Simulation summary

Compound & Space group & Method & B0 [GPa] \\
\hline
Ga8PtSc2 & P4/mmm, tetragonal & DFT (r2SCAN) & 93 \\
CuNaC2 & P4/mmm, tetragonal & DFT (r2SCAN) & 47 \\
CoNiCu & P4/nmm & DFT (r2SCAN) & 200 \\
Zn2MgSr3 & P4/mmm, tetragonal & DFT (r2SCAN) & 25 \\
Ir5Ni5Ba6Rb4O30 & P-3m1, trigonal & DFT (r2SCAN) & 107 \\
thallium molybdenum purple bronze (Mo6TlO17) & - & DFT (r2SCAN) & 66 \\
IrNi2Si & Fmmm, orthorhombic & DFT (r2SCAN) & 256 \\
Hf2Te & C2/m, monoclinic & DFT (r2SCAN) & 85 \\